DFT results

With r²SCAN+rVV10, we obtain for BaCa2As2 in P-3m1 a cv at 298 K of 0.326 J g⁻¹ K⁻¹. With r2SCAN, we obtain for SrCdIn in Imm2 an average volume per atom of 29.2 Å³/atom. Calculations on BaLaMg4Pt2 in Amm2 with r2SCAN yield a bulk modulus B of 50 GPa. With r2SCAN, we obtain for Ba3MoO6 in P21/c a ΔE_hull of 23 meV per atom, an energy of cohesion of 5.67 eV per atom and a density of 5.94 g/cc. Calculations on a F_S center in Ag2Ga2Se3S in C2 (in the growth environment that most promotes this defect) with r²SCAN with HSE06 band edges yield a formation energy in the +1 charge state with the Fermi level at the valence band maximum of 0.31 eV, a formation energy in the 0 charge state with the Fermi level at the valence band maximum of 1.92 eV and a formation energy in the -1 charge state with the Fermi level at the valence band maximum of 2.80 eV. With DD-RSH-CAM, we obtain for an In_Ge center in AgInGeTe4 in I-4 a charge-state transition level (0/−) referenced to the VBM of 0.03 eV and a charge-state transition level (0/−) under the CBM of 1.37 eV. Calculations on RbNa2Au3BiAs in R3m with AM05 yield a mh* (harmonic average over directions) of 0.147 m0. Calculations on Rb3Eu(BO3)2 in Pnnm with r2SCAN yield a boron 2p occupation number per atom of 1.1, an occupied B 2p band centre relative to the VBM of -4.10 eV, an oxygen 2p occupation number per atom of 5.0 and an occupied O 2p band centre relative to the VBM of -2.50 eV. Calculations on BaCa3TiAs4 in P-43n with r2SCAN yield an average volume per atom of 28.2 Å³/atom. Calculations on Rh3InPbS2 in R-3m with HSE06 + spin-orbit coupling yield a thermoelectric power of the undoped crystal parallel to the a axis at 300 K of -23 μV/K, a thermoelectric power of the undoped crystal parallel to the a axis at 600 K of -28 μV/K, a thermoelectric power of the undoped crystal parallel to the a axis at 900 K of -26 μV/K, a Sc (undoped, 300 K) of 8 μV/K, a Sc (undoped, 600 K) of 20 μV/K and a Sc (undoped, 900 K) of 35 μV/K. With r²SCAN+U, we obtain for BaSr7CoFe7O24 in R3m an absolute value of the nuclear quadrupole coupling constant of cobalt of 194 MHz and a Co NQR frequency ν_NQR (highest line) of 41.6 MHz. Calculations on CrIr in Cmmm with r2SCAN yield a bare Drude plasma energy of 3.63 eV, an unscreened plasma energy (minimum over polarisation directions) of 2.64 eV, a lowest plasmon energy ħω_pl of 12.20 eV, a percentage of solar radiation absorbed by an opaque slab of 40 %, a T_vis of a 10 nm film of 12 % and a width of the hyperbolic region of 0.00 eV. With r2SCAN, we obtain for Ti3Pt4Sb4 in I-42m an average self-force constant of Ti of 171 N/m, an average self-force constant of Pt of 194 N/m and an average self-force constant of Sb of 180 N/m. With PBEsol, we obtain for MgO in P3m1 (with the lattice vectors of ZnO) a lowest ω_opt(Γ) (< 0 if imaginary) of 90.93 1/cm. Calculations on CoIrCuSi in F-43m with r2SCAN yield a maximum local spin magnetic moment μ_spin within a sphere of 1.32 μ_B. With r²SCAN+rVV10, we obtain for CdMn2FeTe4 in I-42m an average volume per atom of 30.9 Å³/atom. Calculations on CaTaSi4C2N5 in Cmc21 with r2SCAN yield an enthalpy of formation of -1.02 eV per atom. With r2SCAN, we obtain for Ni5Ge2 in P63cm an average volume per atom of 11.5 Å³/atom. Calculations on Ti2NiB2 in Cmmm with r2SCAN yield a density of 5.59 g/cc, a signed distance to the hull of all other phases (positive above) of 24 meV per atom, an energy of cohesion of 6.09 eV per atom and a density of states at the Fermi level of 0.55 per eV per atom. With r2SCAN, we obtain for MgZn3Sb3 in R-3 an EFG Vzz (Mg) of 0.07 ×10²¹ V/m², a ηQ(Mg) of 0.00, an absolute value of the nuclear quadrupole coupling constant of magnesium of 0.328 MHz, a Mg NQR frequency ν_NQR (highest line) of 0.098 MHz, an EFG Vzz (Zn) of 1.49 ×10²¹ V/m² and a ηQ(Zn) of 0.63. Calculations on Pt2InGaSi2 in P-4m2 (superlattice with 1/1 periodicity) with HSE06 yield a theoretical band-gap energy of 0.00 eV. With PBEsol, we obtain for SrAg4P2 in R-3m a density of electronic states g(E) within roughly 0.2 eV on either side of the Fermi level of 0.116 states/eV per atom, a G_VRH of 25.53 GPa, a Hill-averaged Young's modulus of 69.08 GPa, a C11 of 143.5 GPa, a C12 of 75.73 GPa and a C13 of 45.60 GPa. With a dielectric-dependent hybrid + spin-orbit coupling, we obtain for Ba0.5Sr0.5HfO3/LaAl0.25Lu0.75O3 on Ba0.5Sr0.5HfO3(001) a band offset VBM(Ba0.5Sr0.5HfO3) − VBM(LaAl0.25Lu0.75O3) of -0.833 eV, a theoretical band gap Eg of Ba0.5Sr0.5HfO3 of 6.000 eV and a theoretical band gap Eg of LaAl0.25Lu0.75O3 of 6.322 eV. Calculations on Y4C2F in Imma with r2SCAN yield a product of resistivity and electron mean free path along the least favourable axis of 30.0 ×10⁻¹⁶ Ω m².